First-principles data

Ga$_{4}$O$_{3}$ (C2/m); r²SCAN; total magnetic moment per formula unit 0.00 μB
KOs$_{2}$O$_{8}$ (P$\bar{1}$); r²SCAN+rVV10; total magnetic moment per formula unit 1.00 μ_B
Cr$_{7}$IrN$_{16}$ (Amm2); r²SCAN; net magnetic moment 1.19 μB/formula unit
BaAl$_{2}$Mn$_{2}$O$_{8}$ (P$\bar{3}$); SCAN (remark: another spin order may be lower); total magnetic moment 6.00 μB per formula unit
Mn$_{3}$Al (I4/mmm); PBEsol; magnetic moment per formula unit 1.43 μB
Ca2BiF (P21/c); r²SCAN+rVV10; total magnetic moment 0.00 μB/formula unit
Ti$_{4}$Pt$_{2}$C$_{3}$ (P$\bar{3}$m1); r²SCAN; magnetic moment 0.00 μB/formula unit
Ca$_{5}$Ga$_{6}$V$_{4}$O$_{24}$ (I4$_{1}$22); HSE06; net moment 0.00 μB/formula unit
Ca$_{2}$PrZn (I4/mmm); r²SCAN+rVV10 (remark: 4f moments left out); magnetic moment per formula unit 0.00 μB
Na$_{2}$HfWO$_{6}$ (R$\bar{3}$); HSE06; net moment 0.00 μB/formula unit
MnAl$_{2}$Cl$_{8}$ (C2/m); r²SCAN+U (remark: the magnetic order is undecided); total magnetic moment per formula unit 5.00 μ_B
Pb$_{2}$FeBiO$_{6}$ (P4/mmm); RPBE (remark: another spin order may be lower); total magnetic moment 3.70 μB per formula unit
Pt$_{3}$BrCl$_{5}$ (P2$_{1}$); r²SCAN+rVV10; magnetic moment per formula unit 0.00 μB
CaLa$_{2}$As$_{2}$I$_{2}$ (R$\bar{3}$m); PBE; total spin moment 0.00 μB/formula unit
Er2TeS2 (Pnma); r²SCAN+rVV10 (remark: 4f moments left out); net moment per formula unit 0.00 μB
NiCoPd (I4mm); PBE; net magnetic moment 2.83 μB/formula unit
Mn6ZnSn (P-6m2); AM05 (remark: not the ground state); total magnetic moment 6.59 μB per formula unit
NaNi2Al2Ge2SbO12 (R3); r²SCAN+U (remark: the magnetic order is undecided); total magnetic moment 4.0 μB per formula unit
MgCr$_{2}$O$_{4}$ (magnesium chromite) (Fd$\bar{3}$m); r²SCAN+U+rVV10; total spin moment per formula unit 0.00 μB
MnAs (manganese arsenide) (Pnma); PBE; magnetic moment 1.69 μB/formula unit
YPtGa2 (P63/mmc); r²SCAN; net magnetic moment 0.00 μB/formula unit
Nb$_{3}$Co$_{5}$B$_{2}$ (P4/mbm); r²SCAN; magnetic moment 5.99 μB/formula unit
Cu$_{2}$HfIn (Fm$\bar{3}$m); r²SCAN; net magnetic moment 0.00 μB per formula unit
Ag3VO4 (I-42m); r²SCAN+rVV10; magnetic moment 0.00 μB/formula unit
CsCdSb (P6$_{3}$/mmc); r²SCAN; total magnetic moment per formula unit 0.00 μB
MnSe (manganese(II) selenide) (P6$_{3}$/mmc); LDA (remark: not the ground state); total magnetic moment per formula unit 2.96 μ_B
LaEr2In3 (P4/mmm); LDA (remark: another spin order may be lower); magnetic moment per formula unit 4.79 μB
Co$_{7}$Cu (Fm$\bar{3}$m); PBEsol (remark: another spin order may be lower); magnetic moment 11.01 μB/formula unit
Sr$_{3}$SnOS$_{4}$ (Pa$\bar{3}$); r²SCAN; magnetic moment per formula unit 0.00 μB
CuPtTeO$_{6}$ (C2/c); r²SCAN; net magnetic moment 0.00 μB per formula unit
Os$_{2}$SiB$_{2}$ (I4/mmm); r²SCAN; total magnetic moment per formula unit 0.00 μB
PbFeO$_{3}$ (Pm$\bar{3}$m); PBEsol+SOC; net magnetic moment 3.53 μB per formula unit